Simulation summary

Task: estimate the DFT (r2SCAN) result for Fe2Pd3Pt2 (C2/m).
Answer: shear modulus 68.9 GPa, tensile modulus 185 GPa, Poisson's ratio ν 0.34, ρ 13.4 g/cm³, modulus of hydrostatic compression 196 GPa and A^U 1.0

Q: What does DFT (r2SCAN) give for Sc₃CuGa₃ (C2/m)?
A: The shear modulus is 55.6 GPa, the tensile modulus is 139 GPa, the Poisson's ratio ν is 0.25, the ρ is 5.25 g/cm³, the modulus of hydrostatic compression is 90.9 GPa and the A^U is 0.10.

Task: estimate the DFT (r2SCAN) result for Cu₃Zn₂ (Fdd2).
Answer: shear modulus 49.6 GPa, tensile modulus 133 GPa, Poisson's ratio ν 0.34, ρ 8.68 g/cm³, modulus of hydrostatic compression 139 GPa and A^U 1.3

Q: What does r²SCAN+rVV10 give for Sr₄GeTe₅ (I4)?
A: The shear modulus is 21.2 GPa, the tensile modulus is 53.1 GPa, the Poisson's ratio ν is 0.25, the ρ is 4.96 g/cm³, the modulus of hydrostatic compression is 35.9 GPa and the A^U is 1.7.

Task: estimate the DFT (r2SCAN) result for MgRhSi (Pnma).
Answer: shear modulus 58.2 GPa, tensile modulus 153 GPa, Poisson's ratio ν 0.31, ρ 5.62 g/cm³, modulus of hydrostatic compression 136 GPa and A^U 0.15

Task: estimate the DFT (r2SCAN) result for CrCoRuGe (F4̄3m).
Answer: shear modulus 70.9 GPa, tensile modulus 193 GPa, Poisson's ratio ν 0.36, ρ 9.43 g/cm³, modulus of hydrostatic compression 225 GPa and A^U 3.5

Task: estimate the DFT (r2SCAN) result for MgRh₂Si (P4/mmm).
Answer: shear modulus 62.0 GPa, tensile modulus 164 GPa, Poisson's ratio ν 0.32, ρ 7.86 g/cm³, modulus of hydrostatic compression 137 GPa and A^U 3.4

Q: What does r²SCAN+rVV10 give for C₁₀H₁₄MnN₄O₈ (P1̄)?
A: The shear modulus is 8.7 GPa, the tensile modulus is 22.8 GPa, the Poisson's ratio ν is 0.31, the ρ is 1.84 g/cm³, the modulus of hydrostatic compression is 16.1 GPa and the A^U is 4.1.

Task: estimate the DFT (r2SCAN) result for Ba₂Ir₂Al₃ (C2/m).
Answer: shear modulus 35.2 GPa, tensile modulus 91.1 GPa, Poisson's ratio ν 0.29, ρ 7.50 g/cm³, modulus of hydrostatic compression 71.9 GPa and A^U 1.4

Task: estimate the DFT (r2SCAN) result for CaNb₃O₈ (Cm).
Answer: shear modulus 38 GPa

In the lab, PbAl2S4 (tetragonal) shows a density of 4.17 g/cm³ (directly measured, not X-ray).
Task: estimate the DFT (r2SCAN) result for PbAl₂S₄ (Cccm).
Answer: shear modulus 23.1 GPa, tensile modulus 58.2 GPa, Poisson's ratio ν 0.26, ρ 3.95 g/cm³, modulus of hydrostatic compression 38.1 GPa and A^U 0.89

Task: estimate the DFT (r2SCAN) result for NdRh4B4 (P42/nmc).
Answer: shear modulus 102 GPa, tensile modulus 267 GPa, Poisson's ratio ν 0.31, ρ 9.29 g/cm³, modulus of hydrostatic compression 237 GPa and A^U 0.43

Q: What does DFT (r2SCAN) give for ScV₃Ru₄ (P4/mmm)?
A: The shear modulus is 88.4 GPa, the tensile modulus is 233 GPa, the Poisson's ratio ν is 0.32, the ρ is 8.90 g/cm³, the modulus of hydrostatic compression is 211 GPa and the A^U is 0.16.

Task: estimate the r²SCAN+U result for NiGa₂CrO₆ (C2/c).
Answer: shear modulus 73.9 GPa, tensile modulus 195 GPa, Poisson's ratio ν 0.32, ρ 5.48 g/cm³, modulus of hydrostatic compression 179 GPa and A^U 0.49

Q: What does DFT (r2SCAN) give for YCo₆P₄ (P6̄m2)?
A: The shear modulus is 106 GPa and the tensile modulus is 271 GPa.

Q: What does DFT (r2SCAN) give for Tm₈Te (P6̄2m)?
A: The shear modulus is 35.1 GPa and the tensile modulus is 85 GPa.